First-principles data

[DFT (r2SCAN)] Ag4Au5 (I4/mmm, tetragonal): interband ε2 (0.5 eV) = 110, interband ε2 (0.75 eV) = 35, interband ε2 (1 eV) = 13, interband ε2 (1.25 eV) = 6.4, interband ε2 (1.5 eV) = 3.6, interband ε2 (2 eV) = 1.6
[r2SCAN+rVV10] Rb2HgSiTe4 (I-42m, tetragonal): calculated band gap = 1.10 eV
[DFT (r2SCAN)] AgInNpS4 (Imma, orthorhombic): sizes of spin moments (with spin-orbit coupling, Np) = 2.81 μB
[DFT-LDA] Y2Ni4AuAs3 (P-4m2, tetragonal), neutral antisite yttrium on the nickel sublattice (YNi) (site 1 of 3), 30-atom cell, from the pure elements (remark: doubtful: it includes the strain energy of another functional's geometry): defect formation energy = 0.49 eV
[r2SCAN shifted to the HSE06 gap] Cs3BO3 (Pbam): refractive index at long wavelengths = 1.72, electronic permittivity = 2.97, refractive index at 589 nm = 1.75, birefringence at long wavelengths = 0.011, birefringence at 589 nm = 0.013, Abbe number = 37
[hybrid DFT (HSE06)] BaBe5P4 (I-4m2): calculated least direct gap = 0.50 eV
[AMSET (on r2SCAN's bands)] GeBrF (Pnma, orthorhombic): mobility of electrons in the photodiode = 7.7 cm²/(V s), mobility of holes in the photodiode = 2.7 cm²/(V s)
[r2SCAN+rVV10] TaSbS4 (P2/m, monoclinic): electrons per atom (filled shells, Ta 5d) = 3.5, electrons per atom (filled shells, Sb 5s) = 1.8, band centre from the Fermi level (filled shells, Sb 5s) = -8.79 eV, electrons per atom (filled shells, Sb 5p) = 2.3, electrons per atom (filled shells, S 3p) = 4.5, band centre from the Fermi level (filled shells, S 3p) = -3.51 eV
[r2SCAN+U] Mg2HfVO6 (P1): effective density of valence states at 300 K = 6.3e+20 per cm³, distance to the next valence band of its spin = 1.63 eV, distance to the valence top of the other spin = 1.67 eV
[r2SCAN+rVV10] KMnP (P4/nmm, tetragonal): gap slope with pressure = -48.7 meV/GPa, calculated gap slope with log volume = 1.64 eV, log moment slope with log volume = 0.24, hydrostatic bulk modulus = 33.8 GPa
[HSE06+D3(BJ)] Zr3S2Se2Te2 (C2/m, monoclinic): calculated band gap = 0.00 eV
[hybrid DFT (HSE06)] AlAs(100) [F-43m] with a ZnGeAs2(100) [I-42d] overlayer, lattice match 2 (remark: not checked against measurements): valence offset (film less substrate) = 0.62 eV, conduction offset (film less substrate) = -0.32 eV